Calculated properties

- CrSn2 (P6_222, #180): optB88-vdW+SOC (remark: another spin order may be lower) magnetic moment 3.45 μB per formula unit
- Sr12Nd4O15 (Im-3m, #229): DFT (r2SCAN) (remark: 4f moments left out) net magnetic moment 0.00 μB per formula unit